Computed values

- Cs2Ag2HfTe4 (C222): r2SCAN+rVV10 conduction-band effective mass 0.55 mₑ
- ordered Ga0.5Al0.5N (Pmc21): r²SCAN conduction-band effective mass 0.26 mₑ